Calculated properties

Ta3GaN (space group Cmcm) | DFT (r2SCAN) | magnetic moment per formula unit: 0.00 μB
NaCuHgHfO<sub>4</sub> (space group P2/m) | hybrid DFT (HSE06) | net magnetic moment: 0.00 μB per formula unit
NiCO<sub>3</sub> (nickelous carbonate) (space group R-3c) | r²SCAN+D3 (remark: D3 may have made this false; in its own antiferromagnetic order) | net moment per formula unit: 0.00 μB
BaSrFe<sub>2</sub>N<sub>6</sub> (space group Fm-3m) | hybrid DFT (HSE06) (remark: another spin order may be lower) | total spin moment: 11.94 μB per formula unit
Sc5P4Se (space group I4/m) | DFT (r2SCAN) | net moment: 0.00 μB/formula unit
CrSn2 (space group P6222) | v2-sregTM (remark: another spin order may be lower) | total magnetic moment: 2.59 μB per formula unit
Ca<sub>7</sub>Cu<sub>8</sub>ZnO<sub>16</sub> (space group Pmm2) | hybrid DFT (HSE06) | magnetic moment: 8.0 μB per formula unit
LiCuAl (space group Pnma) | DFT (LDA) | magnetic moment: 0.00 μB per formula unit
SrLaTi<sub>2</sub>O<sub>6</sub> (space group I-42m) | DFT (r2SCAN) (remark: the magnetic order is undecided) | net moment: 0.34 μB/formula unit
perovskite bismuth indate (space group Pna2<sub>1</sub>) | HSEsol | net magnetisation: 0.00 μB per formula unit
Mg<sub>2</sub>VO<sub>4</sub>Br (space group Pbcm) | DFT (r2SCAN) | net magnetisation: 0.00 μB per formula unit
HgSc2Se4 (space group P-3m1) | r²SCAN+rVV10 | net moment per formula unit: 0.00 μB
Pd<sub>8</sub>Mn (space group I4/mmm) | hybrid DFT (HSE06) | total magnetic moment per formula unit: 7.25 μ_B
HfTi<sub>2</sub>VO<sub>8</sub> (space group Cm) | DFT (r2SCAN) (remark: another spin order may be lower) | net magnetic moment: 1.00 μB per formula unit
hexagonal plutonium(III) hydride (space group P6<sub>3</sub>/mmc) | DFT (r2SCAN) | net magnetic moment: 0.00 μB per formula unit
Ba<sub>4</sub>TiPo<sub>3</sub>O<sub>12</sub> (space group R3) | hybrid DFT (HSE06) | magnetic moment per formula unit: 0.00 μB
Pb<sub>3</sub>(AsO<sub>4</sub>)<sub>2</sub> (lead orthoarsenate) (space group C2) | DFT (r2SCAN) | total magnetic moment per formula unit: 0.00 μB
CeGa (space group Pm-3m) | PBEsol+D3(BJ) (remark: another spin order may be lower) | net moment per formula unit: 0.67 μB
Rb<sub>2</sub>Co<sub>2</sub>O<sub>5</sub> (space group R32) | r²SCAN+U | total magnetic moment: 0.00 μB per formula unit
Ca4Cu3Zn2P5 (space group P63/mmc) | DFT (r2SCAN) | total magnetic moment per formula unit: 0.00 μ_B
NaAlH4 (space group I41/amd) | DFT (r2SCAN) | magnetic moment: 0.00 μB per formula unit
Sr<sub>3</sub>Cr<sub>2</sub>S<sub>8</sub> (space group R-3m) | DFT (r2SCAN) (remark: another spin order may be lower) | magnetic moment: 2.00 μB per formula unit
IrPt2Ni (space group Pmmm) | DFT (LDA) | net moment per formula unit: 0.00 μB
Sc2WO6 (space group P42/mnm) | hybrid DFT (HSE06) | net magnetic moment: 0.00 μB per formula unit